| formula | space group | method | elastic constant (C44) [GPa] | elastic constant (C55) [GPa] | elastic constant (C66) [GPa] |
|---|---|---|---|---|---|
| orthorhombic Y2ScTe | #38 | r2SCAN+rVV10 | 24.2 | 35.3 | 55.8 |